Pb [Fm-3m] was studied in DFT (PBE), where its cell volume V equals 128.9 Å³, its number of atoms in the cell equals 4 and its volume per atom equals 32.21 Å³.
Within hybrid DFT (HSE06), iron nickel aluminum carbide (Fe<sub>2</sub>NiAlC) [P4/mmm, no. 123] (remark: doubtful) is found to have a cell volume V of 55.49 Å³, a number of formula units Z of 1 and a volume per atom of 11.10 Å³.
manganese phosphide (Mn<sub>5</sub>P<sub>3</sub>) [Imm2, no. 44] was studied in DFT (r2SCAN), where its cell volume V equals 269.1 Å³ and its number of formula units Z equals 2.
Within r2SCAN+rVV10, gold indium selenide (AuInSe<sub>2</sub>) [I-42m, no. 121] is found to have a cell volume V (Z = 4) of 443.4 Å³ and a volume per atom of 27.71 Å³.
Within CHGNet 0.3.0 (machine-learned potential), Zr3WO8 [P1] is found to have a cell volume V (12 atoms) of 147.3 Å³ and a volume per atom of 12.27 Å³.
Within hybrid DFT (HSE06), LiBSe<sub>2</sub> [I-42d, no. 122] is found to have a cell volume V of 281.0 Å³, a number of formula units Z of 4 and a volume per atom of 17.56 Å³.
infinite-layer FeSrO<sub>2</sub> was studied in DFT (r2SCAN), where its cell volume V equals 54.96 Å³ and its number of atoms in the cell equals 4.
Within HSEsol, L12 Mn3Ge [Pm-3m] (remark: doubtful) is found to have a cell volume V (4 atoms) of 64.31 Å³.